Computed values

DFT (PBE) gives perovskite holmium scandate (remark: 4f moments left out) a net spin moment of 0.00 Bohr magnetons per atom.